First-principles data

crystal; symmetry; functional; result
Ag2CuSnSe3S; Cm; r2SCAN+rVV10; elastic constant C46 -0.3 GPa
Co3Ni4Rh; C2/m; r²SCAN; "average Bader volume of Co 10.6 Å³; average Bader volume of Ni 10.8 Å³; average Bader volume of Rh 14.0 Å³"